## RhPb₂/silicon(111)
r2SCAN with HSE06 band edges results
remark: this method failed its lab check
electron barrier height: 0.68 eV
hole barrier height: 0.43 eV

## Fe2MoAl [Fm-3m]
r2SCAN, at 300 K with vibrations results
r2SCAN volume at room temperature including vibrational effects: 13.12 Å3/atom

## La₃RhPt [P2₁/m]
r2SCAN meta-GGA results
zz component of the Rh electric-field-gradient tensor in its principal axis system: 5.61 ×10²¹ V/m²
EFG asymmetry (Rh): 0.36

## 6H-perovskite Ba₃NiIr₂O₉
r2SCAN meta-GGA results
magnetic transition temperature (MFA): 365 K
Curie-Weiss temperature θCW: 357 K
magnon band width: 203 meV

## K₄LaCe₃S₈ [R3̄m]
HSE06 hybrid DFT results
calculated VBM–CBM gap: 2.99 eV

## rhenium tetraphosphide (ReP₄) [Pbca]
r2SCAN meta-GGA results
energy above the hull (EAH): 0.0 meV/atom
energy of cohesion: 4.62 eV/atom
mass per unit volume: 6.54 g cm⁻³
formation energy per atom including spin-orbit coupling: -0.379 eV/atom
expt.: density = 6.6 g/cm³ (orthorhombic, 298 K, X-ray density)

## Cu₂CdGeSeS₃ [Cm], point defect F_S, 2a position (0.89, 0, 0.75), optimal growth conditions for forming this defect
r2SCAN with HSE06 band edges results
midgap formation energy: 1.23 eV

## LiMg(NH₃)₂(BH₄)₃ [P6₃/m]
r2SCAN meta-GGA results
average second-order on-site IFC of Li atoms: 25 N/m
average second-order on-site IFC of Mg atoms: 136 N/m
average second-order on-site IFC of B atoms: 501 N/m
average second-order on-site IFC of N atoms: 819 N/m
average second-order on-site IFC of H atoms: 186 N/m